With DFT-r2SCAN, we obtain for La8Ac3TlPo12 (P-3m1) (wavelength: 633, thickness: 10) a CIELAB a* − b* of 23.